Ta2NbSe2S4 [Cm]
functional: r2SCAN+rVV10
G: 29.3 GPa
modulus of elasticity: 73.2 GPa
Poisson coefficient: 0.25
mass density: 6.61 g/cm^3
K: 36.1 GPa
elastic anisotropy (universal index): 6.1

La3Y13O24 [C2], at T = 600 K
functional: r²SCAN
size of cubic forces relative to harmonic forces in per cent for classical thermal motion: 21
% of heat-carrying phonon scattering from 4ph processes: 4
Wigner coherence term as a percentage of total κL: 20

Mg2NiCu [P4/mmm]
functional: HSEsol
density of states within about 0.2 eV of the Fermi energy: 0.353 states/eV per atom
average Fermi velocity: 8.158 10⁵ m/s

K4NpF10 [I4/m]
functional: r²SCAN
closest Np–F contact distance: 2.14 Å
closest K–F contact distance: 2.53 Å

CdInAsS [R3m]
functional: r2SCAN+rVV10
DOS effective mass md* of the conduction band: 0.067 m0
effective density of states at the conduction band edge at 300 K: 4.3e+17 cm⁻³
gap to the next-higher conduction band: 1.31 eV
effective hole mass: 0.45 m0
valence band DOS mass: 1.1 m0
VB effective density of states at 300 K: 2.8e+19 cm⁻³

PtGeS4 [C2/m]
functional: r2SCAN+rVV10
G: 32.2 GPa
modulus of elasticity: 78.8 GPa
Poisson coefficient: 0.22
mass density: 5.61 g/cm^3
K: 32.0 GPa
elastic anisotropy (universal index): 5.9

TaIr3Ga2 [P4/mmm]
functional: r²SCAN
remark: metallic, and in good metals electrons carry most of the heat
B/G ratio: 2.27
vl: 4.98 km/s
shear sound velocity: 2.62 km/s
average speed of sound: 2.93 km/s
Debye characteristic temperature: 359 K
κL,min: 0.96 W/(m K)

amorphous Co75B20Ta5
functional: r²SCAN
remark: a learned potential made the glass
isochoric specific heat capacity from harmonic phonons at 100 K: 0.204 J/(g K)
isochoric specific heat capacity from harmonic phonons at 150 K: 0.287 J/(g K)
isochoric specific heat capacity from harmonic phonons at 200 K: 0.337 J/(g K)
isochoric specific heat capacity from harmonic phonons at 250 K: 0.368 J/(g K)
isochoric specific heat capacity from harmonic phonons at 300 K: 0.389 J/(g K)
isochoric specific heat capacity from harmonic phonons at 400 K: 0.412 J/(g K)

Ga7P6Sb [R3m]
functional: optB88-vdW
remark: doubtful: it includes the strain energy of another functional's geometry
formation energy per atom: -0.33 eV/atom

MgRh4In3 [I4/mmm]
functional: r²SCAN
Re(ε) at 633 nm: 0.10
imaginary relative permittivity (2nk) at 633 nm: 20

Gd2Ir3Al9 [Cmcm]
functional: r²SCAN
G: 90.3 GPa
modulus of elasticity: 223 GPa
Poisson coefficient: 0.23
mass density: 8.07 g/cm^3
K: 138 GPa
elastic anisotropy (universal index): 0.06

InAs0.75P0.125Sb0.125/GaAs0.25P0.0625Sb0.6875 heterojunction on GaSb(001)
functional: HSE06 + SOC
conduction-band offset (second layer minus the first layer): 0.463 eV
valence-band offset (first layer minus the second layer): -0.415 eV
calculated band gap of the first layer: 0.231 eV
calculated band gap of the second layer: 0.279 eV

CuTaF6 [R-3], mobile holes (h⁺)
functional: HSE06 + SOC
remark: The holes are so heavy that they may hop rather than move in bands, which the calculation assumes
maximum PF/τ at 300 K: 25 ×10¹⁰ W/(m K² s)
maximum PF/τ at 600 K: 20 ×10¹⁰ W/(m K² s)
maximum PF/τ at 900 K: 16 ×10¹⁰ W/(m K² s)

BaFe2GeN2 [P21/m]
functional: r²SCAN
electric field gradient Vzz at Ba: 6.50 ×10²¹ V/m²
asymmetry parameter η of the Ba EFG tensor: 0.78
Ba quadrupolar coupling magnitude: 37.1 MHz
highest ν_NQR(Ba): 20.3 MHz
electric field gradient Vzz at Fe: -3.95 ×10²¹ V/m²
asymmetry parameter η of the Fe EFG tensor: 0.29

SnOF2 [P21]
functional: r²SCAN
electron effective mass m*: 0.36 m0

melt-quenched amorphous Ge33.33O66.67, chlorine replacing oxygen
functional: HSE
remark: this method missed its lab check; a learned potential made the glass; only 2 of 6 sites gave a value
σ of the vertical level E − EV over sites, q = 0 → +1: 0.17 eV
σ of the vertical level E − EV over sites, q = 0 → -1: 0.24 eV
σ of the vertical level E − EV over sites, q = -1 → 0: 0.14 eV

SmPtGa [Pnma]
functional: r²SCAN
electric field gradient Vzz at Ga: 6.64 ×10²¹ V/m²
asymmetry parameter η of the Ga EFG tensor: 0.22
Ga quadrupolar coupling magnitude: 27.5 MHz
highest ν_NQR(Ga): 13.8 MHz

LiCuAl2Se4 [I-42m]
functional: sX-LDA
calculated band gap: 2.65 eV

Ba2AgAu3As4 [P-4m2]
functional: r²SCAN
imaginary part of the interband dielectric function at 3 eV: 11
imaginary part of the interband dielectric function at 5 eV: 7.0

NiCu4P2 [Cmcm]
functional: r2SCAN+rVV10
formation energy per atom: -0.17 eV/atom

indium monophosphide, complex formed by an indium vacancy defect and sulfur replacing phosphorus
functional: HSE
remark: S_P–v_In(+1) can rearrange into a lower defect; S_P–v_In can rearrange into a lower defect; v_In(0) can rearrange into a lower defect; the host may rearrange around v_In(0); v_In can rearrange into a lower defect
E_bind (energy released on pairing) for S_P^+1 + Vac_In^0 -> (S_P-Vac_In)^+1: 0.41 eV

LaMg2Ni [Cmcm]
functional: r²SCAN
maximum phonon frequency: 266 cm⁻¹
first moment of the normalized phonon density of states: 155 cm⁻¹
Debye temperature ΘD based on the mean phonon frequency ⟨ω⟩: 297 K
largest phonon band gap: 31 cm⁻¹
vibrational zero-point energy: 28.8 meV/atom
specific heat capacity at constant volume cV (T = 298 K): 0.383 J/(g K)

NiCuTe [P4/nmm], (001) surface, 11.5 Å film
functional: SCAN+rVV10
density of states within about 0.2 eV of the Fermi energy: 0.597 states/eV per atom

FeCo2PtN [P4/mmm]
functional: r²SCAN
saturation magnetic polarisation Js: 1.39 T
P(EF): -72 %